Computed values

## Ca3CrFe12O48Ti16 (space group P1, #1)
r2SCAN+U results
calculated bandgap energy: 1.33 eV

## ordered ZnS0.5Se0.5 (space group P3m1, #156), at 4 GPa
DFT-HSE06 results
calculated bandgap energy: 2.89 eV

## Cl9Rb3Sb2 (space group Pnma, #62)
r2SCAN+rVV10 results
calculated bandgap energy: 2.54 eV

## BiMg2Rh (space group P4/mmm, #123)
DFT-HSE06 results
calculated bandgap energy: 0.00 eV